DFT results

AgPtSb in F-43m
functional: PBEsol
unit cell volume: 246.5 Å³
number of formula units Z: 4

GaAl₃B₂Sb₆ in P3m1
functional: r²SCAN
unit cell volume (12 atoms): 306.3 Å³
volume per atom: 25.52 Å³

B20 nickel monosilicide
functional: MACE-MPA-0 (machine-learned potential)
unit cell volume: 89.61 Å³
number of formula units Z: 4
volume per atom: 11.20 Å³

corundum-type indium sesquioxide
functional: PBEsol+D3
unit cell volume (hexagonal axes, Z = 6): 385.6 Å³

Zr₆BSb₂ in P-62m
functional: r²SCAN
unit cell volume (9 atoms): 185.8 Å³
volume per atom: 20.64 Å³

ZrWN2 in P-6m2
functional: r²SCAN
unit cell volume (Z = 1): 51.03 Å³

B₂Te₅ in I4/m
functional: PBE+D3(BJ)
unit cell volume (Z = 2): 364.6 Å³

ethanedinitrile in Pbca
functional: r2SCAN+D3(BJ)
unit cell volume (16 atoms): 254.5 Å³

PbGeSe2 in Cm
functional: LDA
unit cell volume: 202.5 Å³
number of formula units Z: 2

Li₂LaAlTe₄ in P2/m
functional: PET-MAD-S 1.6 (machine-learned potential)
unit cell volume (Z = 1): 226.6 Å³

IrCu₆ in Fmmm
functional: MACE-MPA-0 (machine-learned potential)
unit cell volume: 354.9 Å³
number of formula units Z: 4

Na₄(BH₄)₃Br in I-42m
functional: r2SCAN+rVV10
unit cell volume (40 atoms): 415.6 Å³

niobium monosulfide in Cmcm
functional: rev-vdW-DF2
unit cell volume: 124.0 Å³
number of formula units Z: 4

zirconium(IV) nitride in I-43d
functional: SevenNet-l3i5 (machine-learned potential)
unit cell volume: 460.4 Å³
number of formula units Z: 4

B2NAs in Pmn21
functional: OFR2
unit cell volume (Z = 2): 77.11 Å³

Pd3Pt5 in I4/mmm
functional: PBE
unit cell volume: 247.3 Å³
number of formula units Z: 2

trirutile zinc antimonate
functional: vdW-DF2
unit cell volume (Z = 2): 224.3 Å³

BaPbBr₄ in P2₁/m
functional: r2SCAN+rVV10
unit cell volume: 382.7 Å³
number of formula units Z: 2

CaMg₂Au₃ in P4/mmm
functional: PET-OMat-S (machine-learned potential)
unit cell volume: 119.8 Å³
number of formula units Z: 1

RbFe₄Pa₃O₁₂ in Amm2
functional: r2SCAN+U
unit cell volume: 588.0 Å³
number of formula units Z: 2
volume per atom: 14.70 Å³

cadmium aluminate in R3m
functional: PBEsol
unit cell volume (hexagonal axes, Z = 24): 1773 Å³

VRh in Cmmm
functional: AM05
unit cell volume (8 atoms): 104.8 Å³

MgTa₂O₄ in Pnnm
functional: r²SCAN
unit cell volume (Z = 2): 155.3 Å³
volume per atom: 11.09 Å³

YCuZn in P-62m
functional: r²SCAN
unit cell volume (Z = 3): 167.0 Å³

SrZn₃O₄ in Pm-3m
functional: MACE-MPA-0 (machine-learned potential)
unit cell volume (8 atoms): 98.49 Å³
volume per atom: 12.31 Å³

RaAl2H6 in R3m
functional: PBEsol
unit cell volume (hexagonal axes): 448.1 Å³
number of atoms in the cell: 27
volume per atom: 16.60 Å³

HgZn15Ga2Al2S16Cl12 in P2
functional: r2SCAN+rVV10
unit cell volume: 1042 Å³
number of formula units Z: 1
volume per atom: 21.70 Å³

langasite-type Ba₃Fe₃SbSi₂O₁₄
functional: r2SCAN+U
unit cell volume: 334.0 Å³
number of formula units Z: 1

SrMo₂O₇ in P-1
functional: r²SCAN
unit cell volume: 562.0 Å³
number of formula units Z: 4

MgHg₂Zn₂Te₅ in C2
functional: HSE06
unit cell volume (20 atoms): 647.9 Å³
volume per atom: 32.39 Å³

CaMg7Si8As16 in P1
functional: r²SCAN
unit cell volume: 761.9 Å³
number of formula units Z: 1
volume per atom: 23.81 Å³

Cu2ZnSnTe3Se in Cm
functional: r²SCAN
unit cell volume: 435.4 Å³
number of atoms in the cell: 16
volume per atom: 27.21 Å³